Calculations on Mo3Co3C (Fd-3m, #227) with DFT (r2SCAN) yield an isobaric heat capacity at 300 K of 159.6 J/(mol K), a mass-specific heat capacity at 300 K of 0.336 J/g·K and an electronic contribution to the heat capacity of 4.2 J/(mol K).
Calculations on BaAgNiAl5 (Imm2) with PBEsol+DMFT yield a Sommerfeld coefficient of 6.032 mJ/(mol K²).
With DFT (r2SCAN), we obtain for L12 Fe3Ga (Pm-3m) a distance to the convex hull of 0.0 meV atom⁻¹, a cohesive energy (E_coh) of 4.33 eV atom⁻¹, a density of states at the Fermi energy of 0.39 per eV per atom, a bare Sommerfeld coefficient of 3.68 mJ/(mol K²) and a volumetric mass density of 8.16 g/cm³.
Calculations on ScFeC2 (Amm2, #38) (+1.6% (001) biaxial strain) with PBEsol+DMFT yield a Sommerfeld coefficient of 14.104 mJ/(mol K²).